DFT results

| Crystal | Space group | Case | Theory | Result |
|---|---|---|---|---|
| SrCa2Sn9 | P4/mmm | Ca 2p, reference: calcium, in space group 225 | r2SCAN | binding energy from the Fermi level 345.60 eV; binding energy shift -0.60 eV; initial state part of the shift -0.83 eV; screening part of the shift 0.23 eV |
| ScRh3C | Pm-3m | Rh 3d, reference: rhodium, in space group 225 | r2SCAN | binding energy from the Fermi level 307.38 eV; binding energy shift 0.18 eV; initial state part of the shift -0.12 eV; screening part of the shift 0.30 eV |
| CrB-type YSi | - | Si 2p, reference: silicon, in space group 227 | r2SCAN | binding energy from the Fermi level 98.56 eV; binding energy shift -0.23 eV; initial state part of the shift 0.15 eV; screening part of the shift -0.39 eV |
| BaPdSn3 | I4mm | Pd 3d5/2 | HSE06 | binding energy from the Fermi level 334.39 eV |
| FeCu2Al7 | P4/mnc | Cu 2p, reference: copper, in space group 225 | r2SCAN | binding energy from the Fermi level 934.04 eV; binding energy shift 1.34 eV; initial state part of the shift 1.47 eV; screening part of the shift -0.13 eV |
| Ti9Se2 | Pbam | Ti 2p core level, reference: titanium, in space group 194 | r2SCAN | binding energy from the Fermi level 453.45 eV; binding energy shift -0.35 eV; initial state part of the shift -0.22 eV; screening part of the shift -0.13 eV |
| Sr2Sc2Si2O | I4/mmm | Sc 2p, reference: scandium, in space group 194 | r2SCAN | binding energy from the Fermi level 399.19 eV; binding energy shift 0.89 eV; initial state part of the shift 0.54 eV; screening part of the shift 0.34 eV |
| AuCrTe4 | P2/m | Au 4f, reference: gold, in space group 225 | r2SCAN | binding energy from the Fermi level 84.83 eV; binding energy shift 0.83 eV; initial state part of the shift 0.95 eV; screening part of the shift -0.12 eV |